## Al2SeS in No. 187
DFT-LDA results
cell volume: 179.1 Å³
number of formula units Z: 2
volume per atom: 22.39 Å³

## ZrCo4Ga3 in No. 166
r²SCAN results
conventional cell volume (hexagonal axes): 308.2 Å³
number of formula units Z: 3

## Rb2TlGaSe6 in No. 8
HISS results
unit cell volume (Z = 2): 608.7 Å³
volume per atom: 30.44 Å³

## Ti4VC2N3 in No. 160
PET-OMat-S (machine-learned potential) results
unit cell volume (hexagonal axes, 30 atoms): 290.1 Å³

## MgCr2Cl6 in No. 12
rVV10 results
unit-cell volume: 402.0 Å³
number of formula units Z: 2
volume per atom: 22.33 Å³

## Ru5Rh3 in Amm2
r²SCAN+SOC results
unit cell volume: 217.1 Å³
number of atoms in the cell: 16
volume per atom: 13.57 Å³

## TiZrN2 in No. 187
DFT-LDA results
unit-cell volume: 41.50 Å³
number of formula units Z: 1

## LiAl2TaO6 in No. 148
BEEF-vdW results
conventional cell volume (hexagonal axes, Z = 3): 314.4 Å³

## LiBaIn3N4 in Cm
r²SCANh results
unit cell volume: 277.4 Å³
number of formula units Z: 2
volume per atom: 15.41 Å³

## LaScSe2 in No. 123
r²SCAN+rVV10 results
volume of the unit cell: 99.24 Å³
number of atoms in the cell: 4

## Sb2AsSe2 in No. 12
r²SCAN+rVV10 results
conventional cell volume: 533.4 Å³
number of formula units Z: 4
volume per atom: 26.67 Å³

## Ag in Im-3m
PBEsol+SOC results
volume of the conventional unit cell (2 atoms): 33.50 Å³